Calculations on a VSi2/Si(110) Schottky junction, with Au segregated at the interface with r²SCAN yield an interfacial energy γ of 1.58 J/m^2.

With r²SCAN, we obtain for a Hf/SiGe(110) Schottky junction an interfacial energy γ of -0.63 J/m^2.

With r²SCAN, we obtain for an AuSn/GaSb(001) Schottky junction an interfacial energy γ of 0.53 J/m^2.

Calculations on a MoP/GaAs(001) Schottky junction with r²SCAN yield an interfacial energy γ of 1.53 J/m^2.

With r²SCAN, we obtain for a WNi4/β-Ga2O3(001) Schottky junction an interfacial energy γ of 2.16 J/m^2.

Calculations on a ReO3/Si(111) Schottky junction with r²SCAN yield an interfacial energy γ of -3.71 J/m^2.

Calculations on a Ti2In5/4H-SiC(0001) Schottky junction with r²SCAN yield an interfacial energy γ of 1.51 J/m^2.

Calculations on V3Sb on c-BN(001) with r²SCAN yield an interfacial energy γ of 3.62 J/m^2.

With r²SCAN, we obtain for a Sc5Sn3/3C-SiC(110) Schottky junction an interfacial energy γ of 1.65 J/m^2.

Calculations on a TaCr2/Si(111) Schottky junction with r²SCAN yield an interfacial energy γ of 0.65 J/m^2.

Calculations on a Co2Si/Si(111) Schottky junction, with Ge segregated at the interface with r²SCAN yield an interfacial energy γ of 0.07 J/m^2.

With r²SCAN, we obtain for an IrO2/Si(111) Schottky junction an interfacial energy γ of -5.72 J/m^2.

Calculations on Ti2N on ZnO(10-10) with r²SCAN yield an interfacial energy γ of -1.80 J/m^2.

Calculations on ErAu on c-BN(001) with r²SCAN yield an interfacial energy γ of 2.23 J/m^2.

With r²SCAN, we obtain for a TaAl3/H-terminated diamond(110) Schottky junction an interfacial energy γ of 0.93 J/m^2.

With r²SCAN, we obtain for a LaGa2/InGaAs2(110) Schottky junction an interfacial energy γ of 0.13 J/m^2.

Calculations on a C49-TiSi2/Si(001) Schottky junction, with Ba segregated at the interface with r²SCAN yield an interfacial energy γ of 1.37 J/m^2.

With r²SCAN, we obtain for GdB6 on InGaP2(001) an interfacial energy γ of 0.46 J/m^2.

Calculations on Cu on GaP(110) with r²SCAN yield an interfacial energy γ of 1.10 J/m^2.

With r²SCAN, we obtain for HfRh3 on SiGe(001) an interfacial energy γ of -0.70 J/m^2.

With r²SCAN, we obtain for a V2Ga5/Ge(001) Schottky junction an interfacial energy γ of 0.98 J/m^2.

With r²SCAN, we obtain for a NbAl3/Ge(111) Schottky junction an interfacial energy γ of 1.25 J/m^2.

With r²SCAN, we obtain for a MgB2/α-Ga2O3(0001) Schottky junction an interfacial energy γ of -2.89 J/m^2.

With r²SCAN, we obtain for a TiAl/In2AsP(110) Schottky junction an interfacial energy γ of 0.202 J/m^2.

With r²SCAN, we obtain for an YZn12/α-Ga2O3(0001) Schottky junction an interfacial energy γ of -0.22 J/m^2.

With r²SCAN, we obtain for Ni2P on 4H-SiC(000-1) an interfacial energy γ of 1.42 J/m^2.

With r²SCAN, we obtain for a Lu3Si5/Si(110) Schottky junction, with Pd segregated at the interface an interfacial energy γ of 0.20 J/m^2.

Calculations on an Au3Cu/3C-SiC(001) Schottky junction with r²SCAN yield an interfacial energy γ of 0.96 J/m^2.

With r²SCAN, we obtain for a Ni2Ga3/H-terminated diamond(001) Schottky junction an interfacial energy γ of 1.52 J/m^2.

Calculations on a Hf3Si2/AlGaSb2(001) Schottky junction with r²SCAN yield an interfacial energy γ of 0.66 J/m^2.

With r²SCAN, we obtain for a ZrC/GaN(0001) Schottky junction an interfacial energy γ of 0.39 J/m^2.

Calculations on a HfB2/CdTe(110) Schottky junction with r²SCAN yield an interfacial energy γ of 1.86 J/m^2.